With r²SCAN, we obtain for CaLaAl3O7 (Cmm2) a bulk modulus of 120 GPa.
Calculations on Co$_2$BaSi$_2$O$_7$ (#15) with r2SCAN+U (remark: without LO-TO splitting) yield a maximum zone-center phonon frequency (no LO-TO splitting) of 1022 cm⁻¹.
With rev-vdW-DF2, we obtain for InNiSb (F-43m) a V/N of 20.4 Å³/atom.
Calculations on Ir2S3 (Pbcn) with vdW-DF-cx yield a theoretical VBM–CBM gap of 0.79 eV.